Calculated properties

Crystal; Space group; Theory; Remark; Result
tetragonal LiScAgGa; I-4m2; hybrid DFT (HSE06); -; "volume of the conventional unit cell 132.8 Å³; number of atoms in the cell 8"
tetragonal Y₃Ru₂Sn; P4/mmm; DFT (r2SCAN); -; "volume of the conventional unit cell 131.1 Å³; number of atoms in the cell 6"
Sr2TiRuO6; P4/mmm; DFT-PBE; -; volume of the conventional unit cell (Z = 1) 122.6 Å³
rhombohedral ScGaAl₂S₆; R3; DFT-PBEsol; -; "volume of the conventional unit cell (hexagonal axes) 545.1 Å³; number of formula units Z 3"
tetragonal USn; P4/mmm; OFR2; doubtful: it relaxed to a cell whose proportions differ from the given one's by over 8%; "volume of the conventional unit cell 48.61 Å³; number of atoms in the cell 2"
LiHfPdAl; F-43m; vdW-DF-cx; -; "volume of the conventional unit cell 249.9 Å³; number of atoms in the cell 16"
tetragonal Hf₂(CN₂)F₆; P4/mbm; DFT (r2SCAN); -; "volume of the conventional unit cell 671.4 Å³; number of formula units Z 4"
monoclinic In₄AsP₃; Pm; DFT-PBE; -; "volume of the conventional unit cell 217.1 Å³; number of formula units Z 1"
SrMoSe4; I41/a; r2SCAN+D3(BJ)-ATM; -; "volume of the conventional unit cell 705.1 Å³; number of formula units Z 4; volume per atom 29.38 Å³"
hexagonal MoNi₃; P6₃/mmc; hybrid DFT (HSE06); -; "volume of the conventional unit cell 91.82 Å³; number of formula units Z 2"
GdPdBi; F-43m; B3LYP; -; "volume of the conventional unit cell 318.5 Å³; number of atoms in the cell 12; volume per atom 26.54 Å³"
B2 AlCo; -; DFT-PBE; -; volume of the conventional unit cell (Z = 1) 23.19 Å³
hcp Mn; P63/mmc; SCAN; -; volume of the conventional unit cell (2 atoms) 20.88 Å³
tetragonal BeSO₄; -; hybrid DFT (HSE06); -; "volume of the conventional unit cell 144.4 Å³; number of atoms in the cell 12; volume per atom 12.03 Å³"
rhombohedral Rb₃CaIO₆; R-3c; DFT (r2SCAN); -; volume of the conventional unit cell (hexagonal axes, 66 atoms) 1208 Å³
WC-type NbN; -; PET-OMAD-S (machine-learned potential); -; volume of the conventional unit cell (2 atoms) 21.33 Å³